Simulation summary

r2SCAN+rVV10 run on Na₂Pa₂Te₅ (space group Cmce) finished: magnitude of the spin contribution to the protactinium magnetic moment in the presence of SOC = 0.86 Bohr magnetons, total spin moment (SOC included) = 1.86 μB per formula unit
r2SCAN+U run on Ra₂Ni(OH)₆ (space group P2₁/c) finished: magnitude of the spin contribution to the nickel magnetic moment in the presence of SOC = 1.73 Bohr magnetons
r²SCAN run on Zr₅CoBi₃ (space group P6₃/mcm) finished: magnitude of the spin contribution to the cobalt magnetic moment in the presence of SOC = 1.16 Bohr magnetons
r2SCAN+U run on UNpO₄ (space group R3̄m) finished: magnitude of the spin contribution to the uranium magnetic moment in the presence of SOC = 1.59 Bohr magnetons, magnitude of the spin contribution to the neptunium magnetic moment in the presence of SOC = 2.59 Bohr magnetons, total spin moment (SOC included) = 4.76 μB per formula unit
r²SCAN run on FePt6Sn (space group P4/mmm) finished: magnitude of the spin contribution to the iron magnetic moment in the presence of SOC = 3.65 Bohr magnetons
r2SCAN+rVV10 run on Tl₃NpSb₂Te₆ (space group C2/m) finished: magnitude of the spin contribution to the neptunium magnetic moment in the presence of SOC = 3.68 Bohr magnetons
r²SCAN run on UAuGa (space group P63/mmc) finished: magnitude of the spin contribution to the uranium magnetic moment in the presence of SOC = 2.38 Bohr magnetons
r²SCAN run on CrPd₁₄Sn (space group P4/mmm) finished: magnitude of the spin contribution to the chromium magnetic moment in the presence of SOC = 3.36 Bohr magnetons, total spin moment (SOC included) = 2.97 μB per formula unit
r²SCAN run on YbNiC₂ (space group Amm2) finished: magnitude of the spin contribution to the ytterbium magnetic moment in the presence of SOC = 0.22 Bohr magnetons, total spin moment (SOC included) = 0.23 μB per formula unit
r²SCAN run on Cr₅Os (space group P4/mmm) finished: magnitude of the spin contribution to the osmium magnetic moment in the presence of SOC = 0.37 Bohr magnetons, total spin moment (SOC included) = 1.73 μB per formula unit
r2SCAN+U+rVV10 run on HgWCl4 (space group P-1) finished: magnitude of the spin contribution to the tungsten magnetic moment in the presence of SOC = 1.83 Bohr magnetons
r²SCAN run on ordered Rb₀.₂₅Li₀.₇₅US₃ (space group Im3̄) finished: magnitude of the spin contribution to the uranium magnetic moment in the presence of SOC = 1.12 Bohr magnetons
r2SCAN+rVV10 run on NaOsCl6 (space group R-3) finished: magnitude of the spin contribution to the osmium magnetic moment in the presence of SOC = 1.53 Bohr magnetons
r²SCAN run on CoRh₃Ir₄ (space group C2/m) finished: magnitude of the spin contribution to the cobalt magnetic moment in the presence of SOC = 2.07 Bohr magnetons
r²SCAN run on URuGa (space group P6̄2m) finished: magnitude of the spin contribution to the uranium magnetic moment in the presence of SOC = 1.70 Bohr magnetons, total spin moment (SOC included) = 1.89 μB per formula unit
r²SCAN run on PbCuF₆ (space group P1̄) finished: magnitude of the spin contribution to the copper magnetic moment in the presence of SOC = 0.79 Bohr magnetons, total spin moment (SOC included) = 1.00 μB per formula unit
r²SCAN run on HfNiIrPt (space group Pmmm) finished: magnitude of the spin contribution to the nickel magnetic moment in the presence of SOC = 0.54 Bohr magnetons, magnitude of the spin contribution to the iridium magnetic moment in the presence of SOC = 0.17 Bohr magnetons, total spin moment (SOC included) = 0.65 μB per formula unit
r²SCAN run on NiIr₅ (space group Amm2) finished: magnitude of the spin contribution to the nickel magnetic moment in the presence of SOC = 0.69 Bohr magnetons
r²SCAN run on Ca₂RhIrO₆ (space group C2/m) finished: magnitude of the spin contribution to the rhodium magnetic moment in the presence of SOC = 0.35 Bohr magnetons, magnitude of the spin contribution to the iridium magnetic moment in the presence of SOC = 0.53 Bohr magnetons, total spin moment (SOC included) = 1.93 μB per formula unit
r2SCAN+rVV10 run on BaScMgBi₂ (space group I4̄m2) finished: magnitude of the spin contribution to the scandium magnetic moment in the presence of SOC = 0.24 Bohr magnetons
r²SCAN run on Rb₃TlCu₂F₉ (space group P3̄m1) finished: magnitude of the spin contribution to the copper magnetic moment in the presence of SOC = 0.70 Bohr magnetons
r2SCAN+rVV10 run on LiTl2USe4 (space group P2/m) finished: magnitude of the spin contribution to the uranium magnetic moment in the presence of SOC = 1.24 Bohr magnetons
r²SCAN run on Pu₂Al₃Ge (space group R3̄m) finished: magnitude of the spin contribution to the plutonium magnetic moment in the presence of SOC = 4.93 Bohr magnetons
r2SCAN+rVV10 run on PaHICl (space group R3m) finished: magnitude of the spin contribution to the protactinium magnetic moment in the presence of SOC = 1.10 Bohr magnetons, total spin moment (SOC included) = 1.94 μB per formula unit